Compound & Space group & System & Functional & Remark & Zero phonon line (hole capture at charge +1) [eV] & Relaxation energy (hole capture at charge +1) [eV] & Mean phonon energy (hole capture at charge +1) [meV] & Lower bound on the Huang Rhys factor (hole capture at charge +1) & Classical barrier to nonradiative capture (hole capture at charge +1) [eV] & Emission peak if radiative (hole capture at charge +1) [eV] \\
\hline
ordered In$_{1.5}$Ga$_{0.5}$O$_{3}$ & R-3 & oxygen vacancy (VO), site 18f at 0.02 0.2 0.4 & r2SCAN with HSE06 band edges & further charges may be stable & 2.70 & 0.76 & 42 & 18.2 & 1.23 & 1.94 \\